DFT results

compound & space group & system & method & result \\
\hline
CrPO$_{5}$ & P4/n & - & optPBE-vdW & net magnetization 0.14 Bohr magnetons per atom \\
AgPd5Se8 & F-43m & - & r2SCAN & interband contribution to ε$_{2}$ at 3 eV 10; interband contribution to ε$_{2}$ at 5 eV 3.9 \\
BaCa3Si8 & R32 & - & PET-MAD-S 1.6 (machine-learned potential) & min. optical phonon freq. at Γ (imag. as negative) 66.24 cm⁻¹ \\
Sc$_{3}$Ru$_{3}$SiAs$_{2}$ & P-62m & - & r2SCAN & elastic constant C$_{11}$ 307 GPa; elastic constant C$_{12}$ 111 GPa; elastic constant C$_{13}$ 99.6 GPa; elastic constant C$_{33}$ 280 GPa; elastic constant C$_{44}$ 94.3 GPa \\
MgIr$_{3}$(SO$_{4}$)$_{6}$ & R3 & - & r2SCAN & theoretical E$_{g}$^SOC 0.00 eV \\
pyrite-type ruthenium disulphide & - & chlorine substitutional on sulfur, in the growth regime where the defect forms most readily & r²SCAN with HSE06 band edges & energy of defect formation with the Fermi level at the gap centre 0.83 eV \\
Na$_{2}$Zn$_{2}$(C$_{2}$O$_{4}$)$_{3}$·2H$_{2}$O & P2$_{1}$/c & - & r²SCAN+rVV10 & elastic constant C$_{44}$ 9.9 GPa; elastic constant C$_{55}$ 12.0 GPa; elastic constant C$_{66}$ 18.1 GPa; elastic constant C$_{15}$ 7.4 GPa; elastic constant C$_{25}$ 7.4 GPa; elastic constant C$_{35}$ 4.2 GPa \\
Ba$_{5}$YO$_{6}$ & C2/m & - & r2SCAN & Fermi-level DOS projected onto Ba 5d orbitals (per eV per Ba atom) 0.34; Fermi-level DOS projected onto Y 4d orbitals (per eV per Y atom) 0.083; Fermi-level DOS projected onto O 2p orbitals (per eV per O atom) 0.015 \\
Zr$_{0.25}$Hf$_{0.75}$O$_{2}$ & P2$_{1}$/c & random substitutional alloy & HSE06 & conduction band edge near k = (0.45, 0, 0.14) relative to the VBM 5.51 eV \\
ZnNi$_{2}$O$_{4}$ & I4$_{1}$/a & - & r²SCAN+U & elastic constant C$_{16}$ -2.6 GPa \\
In$_{2}$AlAs$_{2}$Bi & Cm & - & r2SCAN & cell volume per atom 29.3 Å3/atom \\
La$_{2}$CuGaS$_{5}$ & Cmc2$_{1}$ & - & r2SCAN & principal EFG component V$_{zz}$ at the Cu site 7.66 ×10²¹ V/m²; EFG asymmetry (Cu) 0.10; magnitude of the Cu quadrupole coupling constant 40.8 MHz; highest nuclear quadrupole resonance frequency of copper 20.4 MHz; principal EFG component V$_{zz}$ at the Ga site -2.56 ×10²¹ V/m²; EFG asymmetry (Ga) 0.97 \\